Simulation summary

Mg₇CdZn₂S₆Se₄ (P1, #1); DFT-r2SCAN; unit cell volume: 470.1 Å³; number of formula units Z: 1
Zr₃TaC₂ (P-3m1, #164); DFT-PBEsol; unit cell volume (Z = 2): 190.4 Å³
MnSnGeO₆ (Pna2₁, #33); r2SCAN+U; unit cell volume: 359.6 Å³; number of atoms in the cell: 36
Hf4ZrSe10 (C2/m); r2SCAN+D3(BJ); unit cell volume (30 atoms): 758.4 Å³; volume per atom: 25.28 Å³